Simulation summary

At the r2SCAN+rVV10 level, a configurationally random alloy of Mg0.5Cd0.5Se [P6_3mc] shows an E_mix of 2.5 meV per atom, a solid-solution interaction parameter W of 0.020 eV per shared site, a calculated density of 4.50 g/cm3 and a relative volume of mixing ΔV_mix/V_Vegard of -0.1 %.